When holes in PtGeS (space group Pca21) is calculated with r2SCAN + SOC (remark: The undoped crystal's own electrons and holes change the coefficient by 10 μV/K or more up to 10¹⁸ per cm³ at 900 K, and the second set's often at heavier doping and lower temperature too. Those values hang on the gap, and on giving electrons and holes the same relaxation time. r2SCAN usually makes a gap too narrow. HSE06 gives these bands a gap of 1.39 eV), the Seebeck coefficient S at T = 600 K and doping concentration 1e+18 cm⁻³ is 674 uV/K, the Seebeck coefficient S at T = 600 K and doping concentration 1e+19 cm⁻³ is 477 uV/K, the Seebeck coefficient S at T = 600 K and doping concentration 1e+20 cm⁻³ is 285 uV/K and the Seebeck coefficient S at T = 600 K and doping concentration 1e+21 cm⁻³ is 118 uV/K. When electrons in 1T-HfTe2 (space group P-3m1) is calculated with HSE06 + SOC, the Seebeck coefficient S at T = 600 K and doping concentration 1e+18 cm⁻³ is -36 uV/K, the Seebeck coefficient S at T = 600 K and doping concentration 1e+19 cm⁻³ is -37 uV/K, the Seebeck coefficient S at T = 600 K and doping concentration 1e+20 cm⁻³ is -45 uV/K and the Seebeck coefficient S at T = 600 K and doping concentration 1e+21 cm⁻³ is -63 uV/K. When CB electrons in AlGaSrS4 (space group P4/nbm) is calculated with r2SCAN + SOC, the Seebeck coefficient S at T = 600 K and doping concentration 1e+18 cm⁻³ is -475 uV/K, the Seebeck coefficient S at T = 600 K and doping concentration 1e+19 cm⁻³ is -280 uV/K and the Seebeck coefficient S at T = 600 K and doping concentration 1e+20 cm⁻³ is -114 uV/K. When CB electrons in Zn2Sr2O2TeS (space group P3m1) is calculated with HSE06 + SOC, the Seebeck coefficient S at T = 600 K and doping concentration 1e+18 cm⁻³ is -440 uV/K, the Seebeck coefficient S at T = 600 K and doping concentration 1e+19 cm⁻³ is -249 uV/K and the Seebeck coefficient S at T = 600 K and doping concentration 1e+20 cm⁻³ is -91 uV/K. We ran HSE06 + SOC on holes in C8H6Br2HgN4 (space group P21/c) and found that its Seebeck coefficient S at T = 600 K and doping concentration 1e+18 cm⁻³ is 660 uV/K, its Seebeck coefficient S at T = 600 K and doping concentration 1e+19 cm⁻³ is 462 uV/K, its Seebeck coefficient S at T = 600 K and doping concentration 1e+20 cm⁻³ is 268 uV/K and its Seebeck coefficient S at T = 600 K and doping concentration 1e+21 cm⁻³ is 101 uV/K. When electrons in KMgSb (space group P4/nmm) is calculated with HSE06 + SOC, the Seebeck coefficient S at T = 600 K and doping concentration 1e+18 cm⁻³ is -480 uV/K, the Seebeck coefficient S at T = 600 K and doping concentration 1e+19 cm⁻³ is -287 uV/K, the Seebeck coefficient S at T = 600 K and doping concentration 1e+20 cm⁻³ is -134 uV/K and the Seebeck coefficient S at T = 600 K and doping concentration 1e+21 cm⁻³ is -84 uV/K. We ran r2SCAN + SOC on holes in GaCdAsS (space group R3m) (remark: The undoped crystal's own electrons and holes change the coefficient by 10 μV/K or more up to 10¹⁸ per cm³ at 900 K, and the second set's often at heavier doping and lower temperature too. Those values hang on the gap, and on giving electrons and holes the same relaxation time. r2SCAN usually makes a gap too narrow. HSE06 gives these bands a gap of 1.30 eV) and found that its Seebeck coefficient S at T = 600 K and doping concentration 1e+18 cm⁻³ is 523 uV/K, its Seebeck coefficient S at T = 600 K and doping concentration 1e+19 cm⁻³ is 333 uV/K, its Seebeck coefficient S at T = 600 K and doping concentration 1e+20 cm⁻³ is 180 uV/K and its Seebeck coefficient S at T = 600 K and doping concentration 1e+21 cm⁻³ is 66 uV/K. We ran HSE06 + SOC on electrons in SnNbF7 (space group P21/m) (remark: The electrons are so heavy that they may hop rather than move in bands, which the calculation assumes) and found that its Seebeck coefficient S at T = 600 K and doping concentration 1e+18 cm⁻³ is -816 uV/K, its Seebeck coefficient S at T = 600 K and doping concentration 1e+19 cm⁻³ is -618 uV/K, its Seebeck coefficient S at T = 600 K and doping concentration 1e+20 cm⁻³ is -419 uV/K and its Seebeck coefficient S at T = 600 K and doping concentration 1e+21 cm⁻³ is -223 uV/K. When CB electrons in SrNa2P4O12 (space group P4/nbm) is calculated with r2SCAN + SOC, the Seebeck coefficient S at T = 600 K and doping concentration 1e+18 cm⁻³ is -496 uV/K, the Seebeck coefficient S at T = 600 K and doping concentration 1e+19 cm⁻³ is -301 uV/K and the Seebeck coefficient S at T = 600 K and doping concentration 1e+20 cm⁻³ is -127 uV/K. When electrons in Mg3HgO4 (space group Cmmm) is calculated with r2SCAN + SOC, the Seebeck coefficient S at T = 600 K and doping concentration 1e+18 cm⁻³ is -415 uV/K, the Seebeck coefficient S at T = 600 K and doping concentration 1e+19 cm⁻³ is -224 uV/K and the Seebeck coefficient S at T = 600 K and doping concentration 1e+20 cm⁻³ is -77 uV/K. We ran HSE06 + SOC on CB electrons in In2MgTe2Se2 (space group C2) and found that its Seebeck coefficient S at T = 600 K and doping concentration 1e+18 cm⁻³ is -373 uV/K, its Seebeck coefficient S at T = 600 K and doping concentration 1e+19 cm⁻³ is -188 uV/K and its Seebeck coefficient S at T = 600 K and doping concentration 1e+20 cm⁻³ is -82 uV/K. We ran r2SCAN + SOC on CB electrons in full-Heusler AlNbFe2 (space group Fm-3m) (remark: The undoped crystal's own electrons and holes change the coefficient by 10 μV/K or more up to 10¹⁹ per cm³ at 600 K and up to 10²⁰ at 900 K, and the second set's often at heavier doping and lower temperature too. Those values, of which some even have their sign reversed, hang on the gap, and on giving electrons and holes the same relaxation time) and found that its Seebeck coefficient S at T = 600 K and doping concentration 1e+18 cm⁻³ is -266 uV/K, its Seebeck coefficient S at T = 600 K and doping concentration 1e+19 cm⁻³ is -547 uV/K, its Seebeck coefficient S at T = 600 K and doping concentration 1e+20 cm⁻³ is -371 uV/K and its Seebeck coefficient S at T = 600 K and doping concentration 1e+21 cm⁻³ is -208 uV/K.